| Crystal | Symmetry | System | Functional | Remark | Result |
|---|---|---|---|---|---|
| Lu2TaNbO8 | P2 | - | PBEsol+DMFT | - | calculated bandgap 4.63 eV |
| Fr2AsIBr4 | I4mm | on the lattice of Fr2PIBr4 | DFT-r2SCAN | without LO-TO splitting | highest phonon wavenumber at q = 0 (without LO–TO splitting) 230 cm-1 |
| Ag2NiInF8 | P2/m | - | r²SCAN+U | - | magnetization M 0.08 Bohr magnetons per atom |
| Cu4AuZn | P6/mmm | - | DFT-r2SCAN | - | principal EFG component V_zz at the Cu site 1.08 ×10²¹ V/m²; EFG asymmetry (Cu) 0.00; unsigned quadrupole coupling constant (QCC) of Cu 5.74 MHz; highest ν_NQR(Cu) 2.87 MHz; principal EFG component V_zz at the Zn site -4.27 ×10²¹ V/m²; EFG asymmetry (Zn) 0.00 |
| K3OI | No. 221 | thulium-for-potassium substitution, in the growth that favours it most | r²SCAN+rVV10 with HSE06 band edges | further charges may be stable | defect formation energy at mid-gap 3.88 eV |
| Sr3Ga4O9 | P-1 | - | DFT-r2SCAN | - | nearest-neighbour bond length d(Ga–O) 1.81 Å; nearest-neighbour bond length d(Sr–O) 2.39 Å |
| K2HgAuCl6 | C2/m | - | r²SCAN+rVV10 | - | average volume per atom 27.8 Å³ per atom |
| HgBr2 (mercuric bromide) | P-3m1 | - | r²SCAN+rVV10 | - | Hg 5d electron count per atom (filled states) 10; band center ε_5d − E_VBM of occupied Hg states -5.56 eV; Br 4p electron count per atom (filled states) 5.5; band center ε_4p − E_VBM of occupied Br states -1.65 eV |
| ScTaO4 (scandium tantalate) | Pnc2 | titanium incorporated on the tantalum sublattice (TiTa) | r²SCAN with HSE06 band edges | - | trap level E_t − E_v (2+/+) 0.71 eV; trap depth E_c − E_t (2+/+) 4.53 eV; trap level E_t − E_v (+/0) 0.73 eV; trap depth E_c − E_t (+/0) 4.51 eV; trap level E_t − E_v (0/-) 1.08 eV; trap depth E_c − E_t (0/-) 4.16 eV |
| CsRb2CdH5 | I4/mcm | vacancy on the rubidium sublattice (VRb), in equilibrium with the phases into which the crystal would decompose | r²SCAN with HSE06 band edges | further charges may be stable | formation energy E_f of the defect with charge 0 for a Fermi level at the top of the valence band 2.48 eV; formation energy E_f of the defect with charge -1 for a Fermi level at the top of the valence band 3.34 eV |
| Bi2(SeO3)3 (bismuth selenite) | P2_1/c | fluorine incorporated on the oxygen sublattice (FO), site 4e at 0.06 0.05 0.43 | r²SCAN with HSE06 band edges | - | number of unpaired electrons in the +1 charge state 0.00; number of unpaired electrons in the 0 charge state 1; number of unpaired electrons in the -1 charge state 0.00 |
| In4SSe | C2/m | - | DFT (LDA) | - | average volume per atom 24.7 Å³ per atom |